AlGa<sub>3</sub>BAs<sub>5</sub> (Imm2) by vdW-DF-cx → unit cell volume (20 atoms) 430.8 Å³
BiSnPd<sub>2</sub>In (C2/m) by optB88-vdW → volume of the unit cell 476.5 Å³, number of atoms in the cell 20
WCs<sub>2</sub>I<sub>6</sub> (Fm-3m) by r2SCAN+U+rVV10 → conventional cell volume 1509 Å³, number of atoms in the cell 36
ScPoBr (Pmmn) by r2SCAN+D3(BJ)-ATM → unit cell volume 191.6 Å³, number of formula units Z 2
NpSm<sub>3</sub>N<sub>4</sub> (P2/c) by DFT (r2SCAN) → unit cell volume (Z = 2) 252.2 Å³, volume per atom 15.76 Å³
SnIn<sub>2</sub>Zn<sub>2</sub> (P2/m) by DFT (r2SCAN) → volume of the unit cell (Z = 1) 112.4 Å³
TaZrSr<sub>2</sub>O<sub>6</sub> (Fm-3m) by DFT-PBEsol → unit cell volume 540.7 Å³, number of atoms in the cell 40
CrGaNa<sub>2</sub>O<sub>4</sub> (P2/m) by r2SCAN+U → unit cell volume 81.60 Å³, number of atoms in the cell 8